DFT-r2SCAN gives Zr3O3N2 (space group Cm, #8) a phonon frequency ω of the mode with the highest Raman intensity of 641 1/cm, a % of total integrated Raman intensity in the dominant peak of 12, an absolute Raman scattering efficiency of the strongest line of 250 ×10⁻⁹ per cm per sr, a combined scattering efficiency of all Raman-active modes of 2100 ×10⁻⁹ per cm per sr and an average electronic permittivity ε_el of 5.40.
DFT-r2SCAN predicts that YAgMgF6 (space group P42nm) has a phonon frequency ω of the mode with the highest Raman intensity of 214 1/cm, a % of total integrated Raman intensity in the dominant peak of 19, an absolute Raman scattering efficiency of the strongest line of 4.4 ×10⁻⁹ per cm per sr, a combined scattering efficiency of all Raman-active modes of 23 ×10⁻⁹ per cm per sr and an average electronic permittivity ε_el of 2.26.
DFT-r2SCAN gives Ca4Nb2O9 (space group P21/c) a phonon frequency ω of the mode with the highest Raman intensity of 95 1/cm, a % of total integrated Raman intensity in the dominant peak of 15, an absolute Raman scattering efficiency of the strongest line of 170 ×10⁻⁹ per cm per sr, a combined scattering efficiency of all Raman-active modes of 1100 ×10⁻⁹ per cm per sr and an average electronic permittivity ε_el of 4.22.
r2SCAN+rVV10 and r2SCAN predicts that Ba3SiS5 (space group Pnma) has a phonon frequency ω of the mode with the highest Raman intensity of 421 1/cm, a % of total integrated Raman intensity in the dominant peak of 33, an absolute Raman scattering efficiency of the strongest line of 280 ×10⁻⁹ per cm per sr, a combined scattering efficiency of all Raman-active modes of 850 ×10⁻⁹ per cm per sr and an average electronic permittivity ε_el of 4.79.
DFT-r2SCAN predicts that Heusler Rh2CuSn (space group Fm-3m, #225) has a phonon frequency ω of the mode with the highest Raman intensity of 171 1/cm.